{"formula": "trigonal Au7Zn2", "sg": "P-3m1", "xc": "DFT (r2SCAN)", "average interband contribution to Im(ε) in the 800–2500 nm range": 21}
{"formula": "tetragonal La2Rh4NiPtB2", "sg": "I4/mmm", "xc": "r2SCAN+rVV10", "density of states N(E) averaged over approximately EF ± 0.4 eV [states/eV per atom]": 0.199}